First-principles data

CdCN2(01-12)/tetragonal GeO2(110) junction by r2SCAN+rVV10 -> work of separation 0.95 J/m², shortest distance across 2.04 Å, interface dipole -2.26 eV